{"compound": "NiAsO3", "space_group": "P-31m", "method": "DFT-r2SCAN", "volume of the conventional unit cell (Z = 2) [Å³]": 124.8}
{"compound": "Cd4O2Rb4SSe3", "space_group": "P1", "method": "MACE-MPA-0 (machine-learned potential)", "volume of the conventional unit cell [Å³]": 389.7, "number of formula units Z": 1, "volume per atom [Å³]": 27.83}
{"compound": "CaSO4 (calcium sulfate)", "space_group": "I41/a", "method": "DFT-r2SCAN", "volume of the conventional unit cell [Å³]": 273.6, "number of formula units Z": 4}
{"compound": "C3MoNbTa", "space_group": "I4mm", "method": "DFT (LDA)", "volume of the conventional unit cell (Z = 2) [Å³]": 125.9}
{"compound": "KLaS2 (potassium lanthanum sulfide)", "space_group": "P63/mmc", "method": "r2SCAN+rVV10", "volume of the conventional unit cell [Å³]": 230.2, "number of formula units Z": 2}
{"compound": "Sc2Ru5SiB2", "space_group": "P4/mbm", "method": "DFT-r2SCAN", "volume of the conventional unit cell (Z = 2) [Å³]": 255.2, "volume per atom [Å³]": 12.76}
{"compound": "spessartine (Al2Mn3O12Si3)", "method": "AM05", "volume of the conventional unit cell [Å³]": 1571, "number of formula units Z": 8}
{"compound": "Ni2CuIn", "space_group": "Fm-3m", "method": "DFT (LDA)", "volume of the conventional unit cell (16 atoms) [Å³]": 198.2}
{"compound": "MnNbO6Pb2", "space_group": "P21/m", "method": "PBE+U", "volume of the conventional unit cell [Å³]": 269.8, "number of atoms in the cell": 20}
{"compound": "ReV2", "space_group": "I4/mmm", "method": "DFT (LDA)", "volume of the conventional unit cell [Å³]": 77.94, "number of formula units Z": 2}
{"compound": "Rb2YScSe3S", "space_group": "Pm", "method": "DFT-r2SCAN", "volume of the conventional unit cell (8 atoms) [Å³]": 226.8}
{"compound": "GaO3Sc", "space_group": "Cm", "method": "DFT-PBEsol", "volume of the conventional unit cell [Å³]": 223.8, "number of formula units Z": 4}
{"compound": "Al4Cu3O12Y", "space_group": "Im-3", "method": "B3LYP", "volume of the conventional unit cell (40 atoms) [Å³]": 366.0}
{"compound": "ZrTa5C4", "space_group": "P3m1", "method": "MS1", "volume of the conventional unit cell (Z = 1) [Å³]": 134.9}
{"compound": "Se6Sn5Zn", "space_group": "Cmm2", "method": "PET-MAD-S 1.6 (machine-learned potential)", "volume of the conventional unit cell [Å³]": 658.1, "number of atoms in the cell": 24}
{"compound": "La4MgSn4Zn3", "space_group": "C2/m", "method": "PET-OMat-S (machine-learned potential)", "volume of the conventional unit cell [Å³]": 654.8, "number of formula units Z": 2}
{"compound": "BrHg2P", "space_group": "R3m", "method": "DFT-PBEsol", "volume of the conventional unit cell (hexagonal axes, 12 atoms) [Å³]": 350.9}
{"compound": "CaH5Li3", "space_group": "Cmcm", "method": "DFT-PBE", "volume of the conventional unit cell [Å³]": 352.8, "number of atoms in the cell": 36}
{"compound": "Ca2La3Ge3", "space_group": "P63/mcm", "method": "r2SCAN+rVV10", "volume of the conventional unit cell [Å³]": 463.4, "number of formula units Z": 2}
{"compound": "Au5Fe", "space_group": "C2/m", "method": "PET-OMat-S (machine-learned potential)", "volume of the conventional unit cell (Z = 2) [Å³]": 205.8}
{"compound": "AsBN2", "space_group": "R3m", "method": "r2SCAN+rVV10", "volume of the conventional unit cell (hexagonal axes) [Å³]": 146.6, "number of atoms in the cell": 12}
{"compound": "As2MgSe6Zr", "space_group": "Pc", "method": "r2SCAN+rVV10", "volume of the conventional unit cell (Z = 2) [Å³]": 482.8}
{"compound": "Co6Fe5Mn", "space_group": "Immm", "method": "DFT-r2SCAN", "volume of the conventional unit cell [Å³]": 276.0, "number of formula units Z": 2}
{"compound": "Hf2NbO8Zr", "space_group": "P-4m2", "method": "DFT-PBEsol", "volume of the conventional unit cell [Å³]": 128.9, "number of formula units Z": 1}
{"compound": "LuAlO3 (LuAP)", "space_group": "Imma", "method": "DFT-PBEsol", "volume of the conventional unit cell (Z = 4) [Å³]": 198.6}
{"compound": "Hg4MgSeTe4", "space_group": "Imm2", "method": "MACE-MPA-0 (machine-learned potential)", "volume of the conventional unit cell [Å³]": 703.8, "number of formula units Z": 2}
{"compound": "CGeSi", "space_group": "I-4m2", "method": "DFT-r2SCAN", "volume of the conventional unit cell [Å³]": 167.8, "number of formula units Z": 4}
{"compound": "Si3VW4", "space_group": "I4/mcm", "method": "PET-OMAD-S (machine-learned potential)", "volume of the conventional unit cell (32 atoms) [Å³]": 443.0}
{"compound": "Mg6SiGe3", "space_group": "Amm2", "method": "DFT-PBEsol", "volume of the conventional unit cell (20 atoms) [Å³]": 391.5}
{"compound": "Cd3Hg2Te5", "space_group": "Imm2", "method": "r2SCAN+D3(BJ)-ATM", "volume of the conventional unit cell (20 atoms) [Å³]": 696.8, "volume per atom [Å³]": 34.84}
{"compound": "Cs2AuPS4", "space_group": "Pbcm", "method": "r2SCAN+rVV10", "volume of the conventional unit cell [Å³]": 966.7, "number of formula units Z": 4}
{"compound": "CdPbSSe", "space_group": "R3m", "method": "PET-OMat-S (machine-learned potential)", "volume of the conventional unit cell (hexagonal axes) [Å³]": 396.9, "number of atoms in the cell": 12}